* Mo6GaSi (Pm-3): TPSS unit cell volume (8 atoms) 118.9 Å³
* In₅AgY₆ (Cmmm): DFT-PBEsol unit cell volume 603.8 Å³, number of formula units Z 2
* YRb₂CsF₆ (C2/m): DFT-r2SCAN unit cell volume (20 atoms) 448.2 Å³, volume per atom 22.41 Å³
* gray As: r2SCAN+D3 unit cell volume (hexagonal axes, 6 atoms) 130.3 Å³
* FeCuB2 (Imm2): OFR2 unit cell volume (Z = 2) 72.41 Å³
* Ni₃NaO₆ (C2/m): DFT-r2SCAN unit cell volume (20 atoms) 229.2 Å³
* Ra3In2MoO9 (P-3m1): DFT-r2SCAN unit cell volume 223.9 Å³, number of atoms in the cell 15
* MgEuSrH₆ (P3m1): r2SCAN+rVV10 unit cell volume 104.2 Å³, number of atoms in the cell 9